wurtzite InP (space group P63mc) by DFT-PBEsol -> cell volume V 101.5 Å³, number of formula units Z 2
tetragonal LaAg₁₆Ga₈Al₇Se₃₂ (space group P4̄) by HSEsol -> unit cell volume 1569 Å³, number of formula units Z 1
tetragonal CaLa₂YRu (space group P4/mmm) by DFT (r2SCAN) -> cell volume (5 atoms) 174.5 Å³, volume per atom 34.91 Å³
SnGeSi2O8 (space group C2) by DFT-PBEsol -> volume of the unit cell 368.3 Å³, number of formula units Z 2
orthorhombic MnCrO₄ (space group Cmcm) by PBE+U -> unit-cell volume (Z = 4) 326.4 Å³, volume per atom 13.60 Å³
cubic CoMo (space group Pm3̄m) by DFT-PBE (remark: not the ground state) -> unit cell volume 26.96 Å³, number of atoms in the cell 2
tetragonal NdY₂O₄Cl (space group P4/mmm) by DFT-PBEsol -> unit cell volume 134.0 Å³, number of atoms in the cell 8
hexagonal Pt₆In₂SnSb (space group P6̄m2) by DFT-PBEsol -> volume of the unit cell 188.1 Å³, number of formula units Z 1
tetragonal Cu₂HgBr₄ (space group I4̄2m) by r2SCAN+rVV10 -> volume of the conventional unit cell (14 atoms) 368.6 Å³
cubic Ti₂TaSn (space group Fm3̄m) by DFT-PBEsol -> volume of the unit cell (16 atoms) 276.5 Å³
NpIr2 (space group R-3m) by DFT-PBEsol -> cell volume V (hexagonal axes) 309.2 Å³, number of formula units Z 6, volume per atom 17.18 Å³
triclinic Cu₂Br₃Cl (space group P1) by optB86b-vdW -> conventional cell volume 144.7 Å³, number of formula units Z 1